Simulation summary

Calculations on TlBa2Nb3O10 (#123) with DFT (r2SCAN) yield an electron effective mass m* of 0.45 m_e.